First-principles data

PBE0 gives BeSiO3 (Aem2) a unit cell volume (20 atoms) of 211.4 Å³.

DFT-PBEsol predicts that Hf2PtNiSn2 (R3m) has a cell volume (hexagonal axes, 18 atoms) of 353.6 Å³ and a volume per atom of 19.64 Å³.

BLYP gives Al3PdRh2Zr3 (P-62m) a conventional cell volume of 163.9 Å³ and a number of formula units Z of 1.

DFT-PBE gives Cu2AgSb (P3m1) a unit-cell volume of 212.5 Å³, a number of formula units Z of 3 and a volume per atom of 17.71 Å³.

r2SCAN+rVV10 gives TlSe-type thallium monosulfide a volume of the conventional unit cell of 412.8 Å³ and a number of atoms in the cell of 16.

optB88-vdW predicts that AgCaGeSi2 (I4mm) has a unit cell volume (Z = 2) of 200.9 Å³.

DFT-r2SCAN gives Mn2CuBe3 (P63/mmc) a unit cell volume of 122.0 Å³, a number of formula units Z of 2 and a volume per atom of 10.17 Å³.

DFT-r2SCAN predicts that Ti2Ag5 (R-3m) has a unit cell volume (hexagonal axes, Z = 3) of 363.9 Å³.

DFT-PBEsol predicts that Ca2La4Sn2CN (I4/mmm) has a conventional cell volume (Z = 2) of 512.3 Å³.

DFT-r2SCAN predicts that GaZn2MgSr (Imm2) has a cell volume V of 218.8 Å³ and a number of formula units Z of 2.

DFT-PBE predicts that Ga3AlSr (I-4m2) has a conventional cell volume (Z = 2) of 219.1 Å³.

r2SCAN+rVV10 gives In2CuY (Cmcm) a unit cell volume of 337.0 Å³ and a number of formula units Z of 4.

rev-vdW-DF2 predicts that ordered PbSe0.5Te0.5 (Pmn21) has a unit cell volume (8 atoms) of 257.6 Å³.

MACE-MPA-0+D3(BJ) (machine-learned potential) predicts that AsF3 (trifluoroarsine) (Ama2) (remark: doubtful: it relaxed to a cell whose proportions differ from the given one's by over 8%) has a unit-cell volume (16 atoms) of 289.5 Å³ and a volume per atom of 18.10 Å³.

DFT-r2SCAN predicts that Cu10Ge3 (C2/m) has a unit cell volume of 318.2 Å³, a number of atoms in the cell of 26 and a volume per atom of 12.24 Å³.

DFT-PBEsol predicts that AlFe2LaO6 (P4/mmm) (remark: doubtful) has a cell volume of 105.0 Å³, a number of atoms in the cell of 10 and a volume per atom of 10.50 Å³.